Calculated properties

| crystal | symmetry | method | result |
|---|---|---|---|
| LiSrBi | P-6m2 | HSE | cell volume V (3 atoms) 90.84 Å³ |
| Tm₃Ni₇B₂ | P6₃/mmc | GGA-PBE | cell volume V (24 atoms) 310.8 Å³ |
| Hf₅NbC₃ | P31m | r²SCAN | cell volume V 143.9 Å³; number of atoms in the cell 9 |
| K₂AuP | Cmcm | GGA-PBE | cell volume V (Z = 4) 465.9 Å³; volume per atom 29.12 Å³ |
| MoCo₃Si₄ | R3 | GFN1-xTB (tight binding) | cell volume V (hexagonal axes, Z = 3) 313.1 Å³; volume per atom 13.05 Å³ |
| Hf₂Ti₂BiSb | I4mm | r²SCAN-L | cell volume V 249.3 Å³; number of atoms in the cell 12 |
| D03 Ta₃W | - | rSCAN | cell volume V (16 atoms) 277.9 Å³ |
| YMnFeSi₂ | I-4m2 | GGA-PBEsol | cell volume V (10 atoms) 148.5 Å³ |
| Sr₂ZrSnO₆ | P4/m | MACE-MPA-0+D3(BJ) (machine-learned potential) | cell volume V 138.1 Å³; number of atoms in the cell 10 |
| BaRu₂Sb₂ | I4/mmm | r²SCAN+rVV10 | cell volume V 240.7 Å³; number of atoms in the cell 10 |
| SrCrVO5 | C2/c | r²SCAN+U | cell volume V 411.5 Å³; number of formula units Z 4 |
| Mg3Zn4Se7 | R3 | GAM | cell volume V (hexagonal axes, 42 atoms) 1092 Å³; volume per atom 25.99 Å³ |
| ordered KMo₃Se₁.₅S₁.₅ | P-6 | r²SCAN+rVV10 | cell volume V (14 atoms) 303.8 Å³; volume per atom 21.70 Å³ |
| 2H-GaAs | - | GGA-PBEsol | cell volume V (Z = 2) 90.64 Å³ |
| TaV₈Mo | C2/m | HSE | cell volume V 276.0 Å³; number of atoms in the cell 20 |
| Ni₂CuGe₄ | R-3m | GGA-PBEsol | cell volume V (hexagonal axes, 21 atoms) 306.7 Å³ |